Calculated properties

Crystal, Space group, Theory, Remark, Pugh's ductility index (B/G), Longitudinal speed of sound [km/s], Transverse sound velocity [km/s], Debye sound velocity v_D [km/s], T_Debye [K], κ_min [W m⁻¹ K⁻¹]
La6Al2SiS14, P3, r2SCAN meta-GGA, -, 1.96, 4.99, 2.75, 3.07, 319, 0.71
Y₄BSeS₂, No. 119, r2SCAN meta-GGA, "metallic, and in good metals electrons carry most of the heat", 1.42, 5.89, 3.55, 3.93, 420, 0.93
NbRhS₄, No. 31, r2SCAN+rVV10, -, 1.98, 4.09, 2.24, 2.50, 278, 0.67
Sr2MgRh3As4, P-4m2, r2SCAN meta-GGA, "metallic, and in good metals electrons carry most of the heat", 2.48, 4.70, 2.41, 2.70, 297, 0.73
AsTeSe, No. 12, r2SCAN+rVV10, -, 1.97, 2.83, 1.56, 1.73, 169, 0.36
Ba₄Pb₂Zn₄B₁₄O₃₁, No. 1, r2SCAN meta-GGA, -, 1.97, 4.59, 2.53, 2.82, 362, 1.0
LaYFe₂Si₄, No. 6, r2SCAN meta-GGA, "metallic, and in good metals electrons carry most of the heat", 1.49, 5.85, 3.48, 3.85, 443, 1.1
Ta₄CSe₅, No. 12, r2SCAN meta-GGA, "metallic, and in good metals electrons carry most of the heat", 1.35, 3.77, 2.30, 2.54, 282, 0.65
Sr₃ZnSn₃, No. 12, r2SCAN meta-GGA, "metallic, and in good metals electrons carry most of the heat", 1.44, 3.79, 2.27, 2.52, 238, 0.47
Mn5P4, I4/m, r2SCAN meta-GGA, "metallic, and in good metals electrons carry most of the heat", 0.95, 4.66, 3.09, 3.38, 406, 0.98
Ba₄Zn₂In, No. 166, r2SCAN meta-GGA, "metallic, and in good metals electrons carry most of the heat", 1.60, 2.52, 1.47, 1.63, 141, 0.26
AlB12C2, Cm, r2SCAN meta-GGA, -, 1.10, 14.0, 8.96, 9.84, 1487, 4.6